Q: What does DFT (r2SCAN) give for Mg2ZnSb2 (space group P3m1) (remark: signs depend on the cell's orientation)?
A: The piezo coefficient d15 is -70.8 pC/N, the piezo coefficient d22 is 6.7 pC/N, the piezo coefficient d31 is 5.9 pC/N and the piezo coefficient d33 is -20.5 pC/N.

Q: What does r2SCAN+rVV10 and r2SCAN give for CaSb2F12 (space group C2) (remark: signs depend on the cell's orientation)?
A: The piezo coefficient d14 is 11.8 pC/N, the piezo coefficient d16 is 15.0 pC/N, the piezo coefficient d21 is 7.5 pC/N, the piezo coefficient d22 is -6.9 pC/N, the piezo coefficient d23 is -0.8 pC/N and the piezo coefficient d25 is -9.3 pC/N.

Task: estimate the DFT (r2SCAN) result for Ru2SeS3 (space group P21) (remark: signs depend on the cell's orientation).
Answer: piezo coefficient d14 0.1 pC/N, piezo coefficient d16 0.5 pC/N, piezo coefficient d21 0.0 pC/N, piezo coefficient d22 -0.3 pC/N, piezo coefficient d23 0.1 pC/N and piezo coefficient d25 0.2 pC/N